First-principles data

MS1 gives zinc-blende MgSe in F-43m a unit cell volume of 212.5 Å³ and a number of atoms in the cell of 8.

PBE predicts that ZrSi7C8 in R3m has a unit cell volume (hexagonal axes) of 536.8 Å³ and a number of formula units Z of 3.

r2SCAN predicts that Mg7Ti in Fm-3m has a unit cell volume of 697.6 Å³ and a number of atoms in the cell of 32.

r2SCAN predicts that CrHf15N8 in Imm2 has a unit cell volume of 725.8 Å³, a number of atoms in the cell of 48 and a volume per atom of 15.12 Å³.

MACE-MPA-0 (machine-learned potential) gives TaGa in Cmcm a unit cell volume of 130.4 Å³, a number of formula units Z of 4 and a volume per atom of 16.29 Å³.

r2SCAN+rVV10 gives Mg2Ti7O2N7 in I4/mmm a unit cell volume of 339.1 Å³ and a number of atoms in the cell of 36.

PBEsol gives Ca2N in R-3m a unit cell volume (hexagonal axes, 9 atoms) of 209.2 Å³.

OFR2 gives Hf2TaW2N5 in P3m1 a unit cell volume (Z = 1) of 108.7 Å³.

r2SCAN gives TaRuAgAl in F-43m a unit cell volume (Z = 4) of 251.4 Å³.

r2SCAN predicts that YCuGe in P63mc (remark: doubtful) has a unit cell volume of 114.8 Å³, a number of formula units Z of 2 and a volume per atom of 19.13 Å³.

MACE-MPA-0 (machine-learned potential) gives TiS (titanium monosulfide) in F-43m a unit cell volume of 159.0 Å³ and a number of formula units Z of 4.

r2SCAN+rVV10 predicts that Ba4Ga4SnSe12 in P-421c has a unit cell volume of 1211 Å³ and a number of atoms in the cell of 42.

r2SCAN gives VMnCoCu in Pmmm (remark: doubtful) a unit cell volume (4 atoms) of 48.34 Å³.

PET-OMAD-S (machine-learned potential) predicts that Pb2SSe in P4/mmm has a unit cell volume of 108.4 Å³ and a number of formula units Z of 1.

r2SCAN gives Ti3NiS6 in R-3 a unit cell volume (hexagonal axes) of 507.6 Å³, a number of atoms in the cell of 30 and a volume per atom of 16.92 Å³.

r2SCAN predicts that Zr5FeRu4 in P4/mmm has a unit cell volume (10 atoms) of 171.1 Å³ and a volume per atom of 17.11 Å³.

r2SCAN predicts that Pb2AlNbO6 in P4/mmm has a unit cell volume of 122.3 Å³ and a number of atoms in the cell of 10.

r2SCAN gives MnReO5 in P21/c a unit cell volume (28 atoms) of 308.8 Å³ and a volume per atom of 11.03 Å³.

LDA predicts that Al3P2Sb in P3m1 has a unit cell volume of 135.4 Å³, a number of formula units Z of 1 and a volume per atom of 22.57 Å³.

r2SCAN gives CuAlCl4 in P-42c a unit cell volume (Z = 2) of 295.6 Å³.

r2SCAN gives FeCoB in Ima2 a unit cell volume of 106.2 Å³ and a number of formula units Z of 4.

r2SCAN predicts that TlMgVO4 in P63 has a unit cell volume (Z = 2) of 241.9 Å³.

LDA gives Ba2Au4InSi3 in P-4m2 a unit cell volume of 212.8 Å³ and a number of atoms in the cell of 10.

WC gives D022 NbPd3 in I4/mmm a unit cell volume (8 atoms) of 120.6 Å³ and a volume per atom of 15.07 Å³.

r2SCAN predicts that BaLaMg2Rh in P4/mmm has a unit cell volume (5 atoms) of 152.3 Å³ and a volume per atom of 30.47 Å³.

PBE gives PtNiGe in I-4m2 a unit cell volume (6 atoms) of 92.89 Å³ and a volume per atom of 15.48 Å³.

r2SCAN predicts that CoPdNi in Imm2 has a unit cell volume of 73.51 Å³ and a number of formula units Z of 2.

PET-OMat-S (machine-learned potential) predicts that Cd3ZnSe3Te in Cm has a unit cell volume of 476.7 Å³ and a number of formula units Z of 2.

PBEsol gives ilmenite-type zinc metatitanate in R-3 a unit cell volume (hexagonal axes, 30 atoms) of 307.9 Å³.

r2SCAN predicts that LaNi7O12 in Im-3 has a unit cell volume (Z = 2) of 374.7 Å³.

PBEsol gives ordered Hf0.75Zr0.25C in P4/mmm a unit cell volume (8 atoms) of 98.78 Å³ and a volume per atom of 12.35 Å³.

GFN1-xTB (tight binding) gives TaV6N7 in R-3 a unit cell volume (hexagonal axes) of 322.2 Å³, a number of atoms in the cell of 42 and a volume per atom of 7.670 Å³.